Simulation summary

ordered Cs0.5Na0.5Hg2 in P6/mmm | phonons alone in PBEsol, at 300 K | mean free path of electrons at 300 K: 5.1 nm
Al2GaPt2 in P-3m1 | phonons alone in PBEsol, at 300 K | mean free path of electrons at 300 K: 23.0 nm
α-AuTi | phonons alone in PBEsol, at 300 K | mean free path of electrons at 300 K: 9.2 nm
CuLuSn in P63mc | phonons alone in PBEsol, at 300 K | mean free path of electrons at 300 K: 29.3 nm
PSnSr in P4/nmm | phonons alone in PBEsol, at 300 K | mean free path of electrons at 300 K: 7.6 nm
Mg3PdPt2 in P4/mmm | phonons alone in PBEsol, at 300 K | mean free path of electrons at 300 K: 46.7 nm
AsLiRu in P4/nmm | phonons alone in PBEsol, at 300 K | mean free path of electrons at 300 K: 10.2 nm
BSi2Ti6 in P-62m | phonons alone in PBEsol, at 300 K | mean free path of electrons at 300 K: 6.1 nm
LiPt in P63/mmc | phonons alone in PBEsol, at 300 K | mean free path of electrons at 300 K: 24.6 nm
PdRhTi4 in Cmmm | phonons alone in r²SCAN, at 300 K | mean free path of electrons at 300 K: 7.0 nm
BeSiZr in P63/mmc | phonons alone in PBEsol, at 300 K | mean free path of electrons at 300 K: 28.6 nm
Ir2Si2Sr in I4/mmm | phonons alone in r²SCAN, at 300 K | mean free path of electrons at 300 K: 14.1 nm